compound, system, method, remark, binding energy (positive if they attract) (C_Al(-3) + La_Al(0) → C_Al–La_Al(-3)) [eV]
α-Al2O3, C–La defect pair (C_Al–La_Al), DFT (r2SCAN), C_Al–La_Al(-3) has rearranged away from the named sites; the host may rearrange around C_Al(-3), 0.86